Simulation summary

rhombohedral Tl3SbSe3 (R3m, no. 160) was studied in optB86b-vdW, where its calculated density equals 7.54 g cm⁻³. CaAuGa (Pnma) was studied in DFT (r2SCAN), where its calculated density equals 8.01 g cm⁻³, its cohesive energy Ec equals 3.55 eV per atom and its D(EF) equals 0.41 per eV per atom. Within DFT (PBE), tetragonal Fe3Pt3CoMn (P-4m2, no. 115) is found to have a calculated density of 13.19 g cm⁻³, a mean nearest-neighbour (NN) spacing of 2.624 angstrom, an a-axis lattice constant of 3.750 angstrom, a c-axis lattice parameter of 7.763 angstrom and an avg. NN distance at the Fe site (12 neighbors) of 2.666 angstrom. hexagonal AuCaSi (P-6m2, no. 187) was studied in DFT (r2SCAN), where its calculated density equals 6.89 g cm⁻³, its decomposition energy ΔEd (compound minus competing phases) equals 23 meV/atom, its cohesive energy Ec equals 4.10 eV per atom and its D(EF) equals 0.36 per eV per atom. orthorhombic VCuF7 (Imma, no. 74) was studied in r²SCAN+U, where its calculated density equals 3.23 g cm⁻³ and its decomposition energy ΔEd (compound minus competing phases) equals 20 meV/atom. Within DFT (r2SCAN), tetragonal Ru2LaAs2 (I4/mmm, no. 139) (no spin) is found to have a calculated density of 8.55 g cm⁻³, a cohesive energy Ec of 5.32 eV per atom and a D(EF) of 0.47 per eV per atom. cubic BaKAs (F-43m, no. 216) was studied in r²SCAN+rVV10, where its calculated density equals 3.58 g cm⁻³, its decomposition energy ΔEd (compound minus competing phases) equals 44 meV/atom and its cohesive energy Ec equals 3.04 eV per atom. Within r²SCAN+rVV10, K35F37 (P-1) is found to have a calculated density of 2.60 g cm⁻³, a decomposition energy ΔEd (compound minus competing phases) of 17 meV/atom and a cohesive energy Ec of 3.78 eV per atom.